Simulation summary

Compound & Space group & Method & E_above_hull [meV per atom] & Atomisation energy per atom [eV/atom] & Electronic DOS g(E$_F$) [per eV per atom] & Unrenormalised electronic heat capacity coefficient [mJ/(mol K²)] & ρ$_{calc}$ [g/cc] \\
\hline
Zr$_2$VAlN & P4/mmm, no. 123 & DFT (r2SCAN) & 115 & 5.81 & 0.74 & 8.75 & 5.77 \\
Ca3Ni4In4 & I-43m & DFT (r2SCAN) & 15 & 3.49 & 0.47 & 12.1 & 5.84 \\
SrMgCu & P-62m, no. 189 & DFT (r2SCAN) & 71 & 2.50 & 0.68 & 4.83 & 3.77 \\
Cr$_8$P$_5$ & Amm2, no. 38 & DFT (r2SCAN) & 20 & 3.88 & 0.39 & 12.1 & 5.35 \\